Simulation summary

DFT (PBEsol) predicts that ZnFe$_{6}$Ge [No. 123] has a volume of the unit cell of 92.52 Å³ and a number of formula units Z of 1.

DFT (r2SCAN) predicts that beryllium telluride [No. 216] has a volume of the unit cell (Z = 4) of 181.6 Å³.

DFT (PBEsol) gives GaMnInCl$_{6}$ [No. 149] a volume of the unit cell (9 atoms) of 239.0 Å³.

DFT (r2SCAN) gives Cu5Co7 [P3m1] a volume of the unit cell (Z = 1) of 133.5 Å³ and a volume per atom of 11.13 Å³.

DFT (r2SCAN) gives Ag$_{5}$Sb [No. 38] a volume of the unit cell of 228.1 Å³, a number of atoms in the cell of 12 and a volume per atom of 19.01 Å³.

MACE-MPA-0 (machine-learned potential) predicts that Mg5Hg3 [Cmmm] has a volume of the unit cell (16 atoms) of 344.3 Å³.

SevenNet-l3i5 (machine-learned potential) gives SnCaCs$_{2}$Br$_{6}$ [No. 123] a volume of the unit cell of 399.2 Å³ and a number of atoms in the cell of 10.

DFT (LDA) gives gallium antimonide a volume of the unit cell of 222.1 Å³ and a number of atoms in the cell of 8.

DFT (r2SCAN) gives HoNiSb [F-43m] a volume of the unit cell (Z = 4) of 248.9 Å³.

rev-vdW-DF2 predicts that SrPbSCl2 [P2/m] has a volume of the unit cell (Z = 2) of 297.1 Å³.

r²SCAN-L gives WTa$_{5}$ [No. 65] a volume of the unit cell (Z = 2) of 213.9 Å³.

DFT (r2SCAN) gives 2H-copper aluminum oxide a volume of the unit cell of 79.20 Å³, a number of atoms in the cell of 8 and a volume per atom of 9.900 Å³.

DFT (PBEsol) gives AlAu [No. 62] a volume of the unit cell (Z = 4) of 135.5 Å³.

GFN1-xTB (tight binding) gives clausthalite (lead selenide) a volume of the unit cell (Z = 4) of 207.9 Å³.

r²SCAN+D4 predicts that NH$_{3}$Se$_{2}$Br$_{2}$ [No. 2] has a volume of the unit cell of 293.0 Å³ and a number of formula units Z of 2.

DFT (r2SCAN) gives TiCrCuS$_{4}$ [No. 46] a volume of the unit cell (28 atoms) of 489.7 Å³.